At the TPSS level, Co3PtN in Pm-3m, cubic shows a density of states within about 0.2 eV of the Fermi level of 0.976 states/eV per atom, a spin polarisation near the Fermi level of -72.09 % and a largest spin moment on one atom of 1.567 μB.
According to r²SCAN+rVV10, the (11-26) surface plane of RhIrSe3 in R-3, rhombohedral has a surface energy of 1.21 J/m2.